Computed values

tetragonal TlS (space group I4/mcm, #140), after r2SCAN+rVV10 structural relaxation / TASK / computed VBM–CBM gap 1.01 eV; vs experiment: band gap 0.9 eV